Calculated properties

When D019 Ti3In (P63/mmc) is calculated with r2SCAN+SOC, the theoretical band gap is 0.00 eV. We ran r2SCAN+rVV10 on ordered Zr0.5Ti0.5F3 (Fm-3m) and found that its density is 3.06 g/cm³, its energy above competing phases is 67 meV/atom and its cohesive energy is 5.74 eV/atom. We ran r2SCAN meta-GGA on the lithium lanthanum nitride LiLa2N6 (C2/m) and found that its net moment is 0.00 μB/atom. When NbRuCuAl intermetallic (Pmmm) is calculated with DFT (PBEsol), the density of states within about 0.4 eV of the Fermi level is 0.542 states/eV per atom. We ran r2SCAN meta-GGA on KYO2 (R-3m) and found that its density is 4.15 g/cm³, its energy above competing phases is -141 meV/atom and its cohesive energy is 5.68 eV/atom. We ran r2SCAN+rVV10 on the potassium nickel phosphide K2NiP2 (Cmcm) (gap: HSE06, wavelength: 589, thickness: 500) and found that its theoretical Kane energy of the transition across the least direct gap is 0.00 eV. When AgGaAl6 intermetallic (P-6m2) is calculated with r2SCAN meta-GGA, the density is 4.34 g/cm³, the energy above competing phases is 29 meV/atom, the cohesive energy is 3.39 eV/atom and the states at Fermi level is 0.33 per eV per atom. We ran DFT (PBEsol) on Sc3Pt2Au intermetallic (P-3m1) and found that its bulk modulus is 139 GPa. When the hafnium tantalum carbide HfTaC2 (P-6m2) is calculated with MS2, the density of states within about 0.2 eV of the Fermi level is 0.274 states/eV per atom and the mean Fermi velocity is 6.267 10⁵ m/s. We ran r2SCAN meta-GGA on Al2TlAsO6 (P312) and found that its density is 5.14 g/cm³, its energy above competing phases is 71 meV/atom and its cohesive energy is 5.14 eV/atom. We ran r2SCAN meta-GGA on the calcium beryllium nitride CaBe2N2 (Pnma) and found that its net moment is 0.00 μB/atom. We ran DFT (PBEsol) on the titanium niobium carbide TiNbC2 (P4/mmm) and found that its bulk modulus is 296 GPa. We ran r2SCAN meta-GGA on the molybdenum nickel phosphide MoNiP8 (P-31c) and found that its theoretical band gap is 0.00 eV. We ran DFT (PBEsol) on Ta3Al5 intermetallic (P4/mmm) and found that its theoretical band gap is 0.00 eV. When Be2Li2SiTe5 (C2) is calculated with r2SCAN meta-GGA, the density-of-states mass of the electrons is 1.52 mₑ, the electron mass in the lightest direction is 0.59 mₑ, the electron mass in the heaviest direction is 1.49 mₑ, the electrons' distance to the next band at their edge is 0.75 eV, the density-of-states mass of the holes is 0.69 mₑ and the hole mass in the lightest direction is 0.26 mₑ. When the beta-Ag2Te(010) surface (P21/c) (9.1 Å thick film) is calculated with r2SCAN+D4, the surface electron affinity is 4.09 eV.